DFT results

[r2SCAN+rVV10] CuC6O4N8H4 [P-1]: electric field gradient Vzz at Cu = -12.1 ×10²¹ V/m², electric field gradient asymmetry η at the copper nucleus = 0.42, magnitude of the Cu quadrupole coupling constant = 64.4 MHz, highest zero-field quadrupole resonance frequency of the Cu nuclei = 33.2 MHz
[DFT (r2SCAN)] O2SbY2 [I4/mmm]: electric field gradient Vzz at Y = 5.32 ×10²¹ V/m², electric field gradient asymmetry η at the yttrium nucleus = 0.00, electric field gradient Vzz at Sb = -37.4 ×10²¹ V/m², electric field gradient asymmetry η at the antimony nucleus = 0.00, magnitude of the Sb quadrupole coupling constant = 491 MHz, highest zero-field quadrupole resonance frequency of the Sb nuclei = 147 MHz
[r2SCAN+rVV10] Hg2I8Tc [C2/m]: electric field gradient Vzz at Tc = 2.50 ×10²¹ V/m², electric field gradient asymmetry η at the technetium nucleus = 0.10, magnitude of the Tc quadrupole coupling constant = 7.81 MHz, highest zero-field quadrupole resonance frequency of the Tc nuclei = 1.30 MHz
[DFT (r2SCAN)] Ti4AsN3 [P63/mmc]: electric field gradient Vzz at As = -8.44 ×10²¹ V/m², electric field gradient asymmetry η at the arsenic nucleus = 0.00, magnitude of the As quadrupole coupling constant = 63.5 MHz, highest zero-field quadrupole resonance frequency of the As nuclei = 31.7 MHz
[r2SCAN+U] CoO10P2V2 [P2_1/c]: electric field gradient Vzz at Co = 8.84 ×10²¹ V/m², electric field gradient asymmetry η at the cobalt nucleus = 0.97, magnitude of the Co quadrupole coupling constant = 89.8 MHz, highest zero-field quadrupole resonance frequency of the Co nuclei = 17.3 MHz, electric field gradient Vzz at V = 6.71 ×10²¹ V/m², electric field gradient asymmetry η at the vanadium nucleus = 0.23
[r2SCAN+rVV10] TlCmTe2 [R-3m]: electric field gradient Vzz at Tl = -2.80 ×10²¹ V/m², electric field gradient asymmetry η at the thallium nucleus = 0.00, electric field gradient Vzz at Te = 3.61 ×10²¹ V/m², electric field gradient asymmetry η at the tellurium nucleus = 0.01
[r2SCAN+rVV10] Na8SiSb4 [Fd-3m]: electric field gradient Vzz at Si = 0.00 ×10²¹ V/m², electric field gradient Vzz at Sb = 32.3 ×10²¹ V/m², electric field gradient asymmetry η at the antimony nucleus = 0.00, magnitude of the Sb quadrupole coupling constant = 425 MHz, highest zero-field quadrupole resonance frequency of the Sb nuclei = 127 MHz
[DFT (r2SCAN)] CsCdHfF7 [Cmcm]: electric field gradient Vzz at Hf = 5.04 ×10²¹ V/m², electric field gradient asymmetry η at the hafnium nucleus = 0.38, magnitude of the Hf quadrupole coupling constant = 411 MHz, highest zero-field quadrupole resonance frequency of the Hf nuclei = 86.7 MHz
[DFT (r2SCAN)] AgCu2Y5 [I4/mcm]: electric field gradient Vzz at Cu = 3.50 ×10²¹ V/m², electric field gradient asymmetry η at the copper nucleus = 0.77, magnitude of the Cu quadrupole coupling constant = 18.6 MHz, highest zero-field quadrupole resonance frequency of the Cu nuclei = 10.2 MHz
[DFT (r2SCAN)] CaLa3GaSi3 [Pmm2]: electric field gradient Vzz at Ca = -1.76 ×10²¹ V/m², electric field gradient asymmetry η at the calcium nucleus = 0.50, magnitude of the Ca quadrupole coupling constant = 1.74 MHz, highest zero-field quadrupole resonance frequency of the Ca nuclei = 0.363 MHz, electric field gradient Vzz at Ga = 4.20 ×10²¹ V/m², electric field gradient asymmetry η at the gallium nucleus = 0.08
[r2SCAN+rVV10] AgPaSe3 [C2/m]: electric field gradient Vzz at Ag = 4.75 ×10²¹ V/m², electric field gradient asymmetry η at the silver nucleus = 0.41, electric field gradient Vzz at Pa = 20.5 ×10²¹ V/m², electric field gradient asymmetry η at the protactinium nucleus = 0.48
[DFT (r2SCAN)] FeNb6Ru [I4/mmm]: electric field gradient Vzz at Fe = -4.28 ×10²¹ V/m², electric field gradient asymmetry η at the iron nucleus = 0.00, electric field gradient Vzz at Ru = -7.85 ×10²¹ V/m², electric field gradient asymmetry η at the ruthenium nucleus = 0.00, magnitude of the Ru quadrupole coupling constant = 87.4 MHz, highest zero-field quadrupole resonance frequency of the Ru nuclei = 26.2 MHz